{"compound": "Sr2Y2CP2", "space_group": "P-6m2", "method": "GGA-PBEsol", "volume of the conventional unit cell [Å³]": 183.5, "number of formula units Z": 1}
{"compound": "lead hafnate", "space_group": "C2/m, #12", "method": "r2SCAN+rVV10", "unit cell volume (Z = 4) [Å³]": 300.6}
{"compound": "LaYPd2", "space_group": "Pm", "method": "PET-OMat-S (machine-learned potential)", "volume of the conventional unit cell [Å³]": 96.70, "number of atoms in the cell": 4, "volume per atom [Å³]": 24.17}
{"compound": "TiCuGe2", "space_group": "P4/nmm, #129", "method": "r2SCAN+rVV10", "unit cell volume [Å³]": 117.7, "number of formula units Z": 2}
{"compound": "Cs2Ba3(P2O7)2", "space_group": "P2_12_12_1, #19", "method": "r²SCAN", "unit-cell volume (Z = 4) [Å³]": 1635}
{"compound": "NaSc6N2", "space_group": "P3, #143", "method": "r²SCAN", "cell volume V [Å³]": 1109, "number of atoms in the cell": 54}
{"compound": "Bi2Se2Cl7", "space_group": "P4/n, #85", "method": "r2SCAN+rVV10", "cell volume V (44 atoms) [Å³]": 1147, "volume per atom [Å³]": 26.06}
{"compound": "Ca2LaInSe2S2", "space_group": "P2/m, #10", "method": "r²SCAN", "conventional cell volume [Å³]": 217.0, "number of atoms in the cell": 8, "volume per atom [Å³]": 27.12}